DFT results

MS1 run on BaVAsO₆ (space group P312) finished: volume of the unit cell (Z = 1) = 125.9 Å³
HSE06+D3 run on TeF₄ (space group P2₁2₁2₁) finished: volume of the unit cell = 312.2 Å³, number of atoms in the cell = 20, volume per atom = 15.61 Å³
DFT (r2SCAN) run on Na3AlTi2O6 (space group C2/m) finished: volume of the unit cell (Z = 2) = 247.2 Å³
r2SCAN+rVV10 run on C₇H₄Cl₂O (space group P2₁) finished: volume of the unit cell (Z = 2) = 337.0 Å³